Simulation summary

Ba₂GaGeN (P2₁/m, No. 11) by r²SCAN+rVV10 → mean Bader atomic volume of barium 28.4 Å³, mean Bader atomic volume of gallium 19.8 Å³, mean Bader atomic volume of germanium 37.6 Å³, mean Bader atomic volume of nitrogen 18.7 Å³
rock-salt RbH, substitutional potassium on the rubidium site, in equilibrium with the host's decomposition products by r²SCAN+rVV10 with HSE06 band edges (remark: further charges may be stable) → E_form (EF at midgap) 0.02 eV
epsilon-Ag2V4O11 (C2/m), Cl on O's site, site 4i at 0.18 0 0.02 by HSE06 → trap level Et − Ev (1+/0) 1.48 eV, donor ionization energy (1+/0) 0.41 eV
Ba₂Bi₂O₂Se₃ (C2/m, No. 12) by r²SCAN+rVV10 → barium electric field gradient (Vzz) 7.47 ×10²¹ V/m², EFG asymmetry parameter η at the Ba site 0.02, abs(CQ) for Ba 42.6 MHz, highest Ba NQR frequency 21.3 MHz, bismuth electric field gradient (Vzz) -36.6 ×10²¹ V/m², EFG asymmetry parameter η at the Bi site 0.04
CaBi₃O₆ (R3̄, No. 148) by r2SCAN → closest Bi–O contact distance 2.19 Å, closest Ca–O contact distance 2.34 Å
BiScS₃ (P2₁/m, No. 11), Fe_Sc center by r²SCAN+rVV10 with HSE06 band edges → emission FWHM at 300 K for hole capture in charge state -1 0.30 eV
LaPd4Si2 (P42/mnm) by r2SCAN → ωp 3.45 eV, rms electron group velocity at EF 3.86 ×10⁵ m/s, product of resistivity and mean free path 18.8 ×10⁻¹⁶ Ω m², minimum plasma energy ħω_p 2.94 eV, largest principal value of ωp 4.29 eV, ρλ product along the best axis 13.9 ×10⁻¹⁶ Ω m²
Ti8Mo2NiPt (I4/mmm), -0.75% biaxial strain in the (100) plane by EAM (force field) → wavenumber of the lowest-lying optical phonon at the Brillouin zone centre (negative if imaginary) 57.33 1/cm
BaCrN₂ (P4/nmm, No. 129) by r2SCAN → mass per unit volume 6.01 g cm⁻³, energy relative to competing phases 211 meV atom⁻¹, E_coh per atom 4.56 eV atom⁻¹, density of states at the Fermi level 0.41 per eV per atom
Rb₂LiGeI₅ (Cmc2₁, No. 36) by r²SCAN+rVV10 → lithium electric field gradient (Vzz) 0.089 ×10²¹ V/m², EFG asymmetry parameter η at the Li site 0.37, abs(CQ) for Li 0.086 MHz, highest Li NQR frequency 0.044 MHz, germanium electric field gradient (Vzz) -4.26 ×10²¹ V/m², EFG asymmetry parameter η at the Ge site 0.14
TiVNi (I4mm, No. 107) by PBEsol → stiffness matrix element C13 172.3 GPa, stiffness matrix element C33 249.6 GPa, stiffness matrix element C44 72.54 GPa, direction-averaged Drude plasma frequency 4.377 eV, in-plane Drude plasma frequency 4.227 eV, ωp ∥ c 4.661 eV
HgO (I4/mmm) by r2SCAN → E_form -0.24 eV atom⁻¹; vs expt.: HgO (Pnma): formation enthalpy = -21.6 kcal/mol, or -0.468 eV/atom (291 K)
Y₂ScInO₆ (R3̄, No. 148) by QSGW → computed direct band gap 7.235 eV, median ħω of optical transitions 11.33 eV
Ca₂PdPt₂ (C2/c, No. 15) by r2SCAN → Ca 3d partial density of states at the Fermi level per eV per Ca atom 0.19, Pd 4d partial density of states at the Fermi level per eV per Pd atom 0.26, Pt 5d partial density of states at the Fermi level per eV per Pt atom 0.24
LaY₂Ag₂ (Cmcm, No. 63) by r2SCAN → La 5d partial density of states at the Fermi level per eV per La atom 1.31, La 4f partial density of states at the Fermi level per eV per La atom 0.12, Y 4d partial density of states at the Fermi level per eV per Y atom 0.99, Ag 4d partial density of states at the Fermi level per eV per Ag atom 0.067
K2PaV2O7 (C2/m) by r²SCAN+U → 300 K effective density of valence-band states NV 9e+19 per cm³, valence-band separation Ev1 − Ev2 within the VBM spin channel 0.28 eV
NbWB (C2/m, No. 12) by r2SCAN → mass per unit volume 12.34 g cm⁻³, E_coh per atom 7.30 eV atom⁻¹, density of states at the Fermi level 0.273 per eV per atom
VFe₃Si₂(112̄0) slab (P3̄m1, No. 164) by r2SCAN → surface energy σ 2.13 J/m^2
zircon-type HfSiO₄(110) on top of monoclinic Ga₂O₃(100) by r²SCAN+rVV10 with HSE06 band edges → hole barrier from HfSiO₄ into Ga₂O₃ -1.54 eV, electron barrier from Ga₂O₃ into HfSiO₄ 1.58 eV; vs expt.: the interface of Ga2O3 with HfSiO4: valence band offset = 0.02 eV (Ga2O3's edge is the higher, XPS); the interface of HfSiO4 with Ga2O3: conduction band offset = 2.38 eV (HfSiO4's edge is the higher, single crystal, HfSiO4 by ALD, XPS Kraut method)
Ba₃Ga₂ZrO₈ (P3̄m1, No. 164) by r2SCAN → hull distance 44 meV atom⁻¹, E_coh per atom 5.76 eV atom⁻¹, mass per unit volume 5.82 g cm⁻³
PbHgTe2 (C2/m) by LDA (remark: doubtful: it includes the strain energy of another functional's geometry) → E_form -0.18 eV atom⁻¹
Cu₁₀Hg₃Zn₂Sn₅S₂₀(114̄) slab (C2, No. 5), outermost layer Hg₃Zn₂Sn₅S₁₀, subsurface Cu₁₀S₁₀ and, on the other side, outermost layer Cu₁₀S₁₀, subsurface Hg₃Zn₂Sn₅S₁₀ by r2SCAN → average surface energy 0.48 J/m^2, mean direction-averaged surface stress (tensile positive) 0.6 N/m
hexagonal CrH (P63/mmc) by revPBE+D3 → stiffness matrix element C33 526 GPa, stiffness matrix element C44 218 GPa, stiffness matrix element C66 154 GPa
Zr6ZnGa (P4/mmm) by r2SCAN → (ρλ)_max (worst transport axis) 12.9 ×10⁻¹⁶ Ω m²